Computed values

We ran r2SCAN on Co4Zn5 in I4/mmm and found that its unit-cell volume is 221.4 Å³ and its number of atoms in the cell is 18.
We ran LDA on ordered SnS0.5Se0.5 in Pmn21 and found that its unit-cell volume (8 atoms) is 195.1 Å³.
When AgCo4 in I4/m is calculated with PBEsol, the unit-cell volume (Z = 2) is 116.3 Å³.
We ran PBEsol on Ti2InN in R3m and found that its unit-cell volume (hexagonal axes, Z = 3) is 168.2 Å³.